{"compound": "EuZnB5O10", "space_group": "P21/c", "method": "r2SCAN", "unit-cell volume [Å³]": 618.1, "number of formula units Z": 4}
{"compound": "Ga4P3As", "space_group": "Amm2", "method": "GFN1-xTB (tight binding)", "volume of the conventional unit cell [Å³]": 365.3, "number of formula units Z": 2}
{"compound": "ZrSn2PtSe8", "space_group": "P2/m", "method": "BEEF-vdW", "conventional cell volume (Z = 1) [Å³]": 341.9, "volume per atom [Å³]": 28.49}
{"compound": "KSc24B12Sb6N15", "space_group": "P-31m", "method": "PBEsol", "unit cell volume [Å³]": 798.1, "number of atoms in the cell": 58}
{"compound": "GaAlN2", "space_group": "P3m1", "method": "PET-MAD-S 1.6 (machine-learned potential)", "unit cell volume [Å³]": 87.21, "number of atoms in the cell": 8}
{"compound": "Ba2PrSbO6", "space_group": "R-3", "method": "r2SCAN", "cell volume (hexagonal axes) [Å³]": 474.2, "number of formula units Z": 3}
{"compound": "Ba2CN2Br2", "space_group": "C2/m", "method": "vdW-DF3-opt2", "volume of the unit cell [Å³]": 368.4, "number of atoms in the cell": 14}
{"compound": "Zr3Ga2", "space_group": "P4/mbm", "method": "PET-MAD-S 1.6 (machine-learned potential)", "cell volume V (10 atoms) [Å³]": 199.9}